At the vdW-DF3-opt2 level, monoclinic AgBrCl (P2$_1$/m, no. 11) (remark: doubtful: it includes the strain energy of another functional's geometry) shows a formation energy of -0.49 eV/atom.
At the r²SCAN level, CoPSe (Pmn21) shows a formation energy of -0.45 eV/atom.
According to r²SCAN, tetragonal MgIn$_{12}$Sn$_3$ (P4/mmm, no. 123) has a formation energy of 0.03 eV/atom.
At the BEEF-vdW level, monoclinic BaSiP$_2$O$_8$ (C2/m, no. 12) shows a formation energy of -2.64 eV/atom.
According to HSE, trigonal Ag$_2$In$_2$Sb (P-3m1, no. 164) has a formation energy of 0.06 eV/atom.
According to r²SCAN, rhombohedral MgSn$_2$ (R-3m, no. 166) has a formation energy of -0.04 eV/atom.
At the r²SCAN level, tetragonal UNiRu$_2$ (P4/mmm, no. 123) shows a formation energy of -0.35 eV/atom.
At the r²SCAN+rVV10 level, Th4Si3S (I4/mmm) shows a formation energy of -1.10 eV/atom.
According to MACE-MPA-0+D3(BJ) (machine-learned potential), rhombohedral BeCd$_3$TeSe$_3$ (R3m, no. 160) has a formation energy of -0.50 eV/atom.
According to r²SCAN, orthorhombic IrPtAl$_2$ (Cmmm, no. 65) has a formation energy of -1.00 eV/atom.
According to r²SCAN+rVV10, rhombohedral CaIn$_2$P$_2$ (R-3m, no. 166) has a formation energy of -0.77 eV/atom.
At the r²SCAN+U level, monoclinic CsBa$_2$NpI$_8$ (P2/m, no. 10) shows a formation energy of -1.77 eV/atom.